Mg5OSe4 [I-4m2, tetragonal]; DFT (LDA); cell volume 436.9 Å³; number of atoms in the cell 20; volume per atom 21.85 Å³
CdGaAlTe4 [I-4, tetragonal]; r2SCAN+rVV10; cell volume 446.2 Å³; number of atoms in the cell 14; volume per atom 31.87 Å³
Gd6WO12 [R-3, rhombohedral]; DFT-r2SCAN; volume of the unit cell (hexagonal axes, Z = 3) 803.1 Å³
Ac3Cu2CmO8 [P4mm, tetragonal]; DFT-r2SCAN; unit cell volume 211.1 Å³; number of atoms in the cell 14; volume per atom 15.08 Å³
ordered Hf0.5Zr0.5S2 [Pc, monoclinic]; DFT-PBEsol; unit cell volume (12 atoms) 235.4 Å³
Sr2Pd9Al16 [Immm, orthorhombic]; DFT-r2SCAN; cell volume (54 atoms) 916.9 Å³
CaLa2Te4 [I-42d, tetragonal]; r2SCAN+rVV10; conventional cell volume 900.2 Å³; number of formula units Z 4
Pt6SnGeSi [P-6]; MACE-MPA-0 (machine-learned potential); unit cell volume 145.4 Å³; number of atoms in the cell 9; volume per atom 16.16 Å³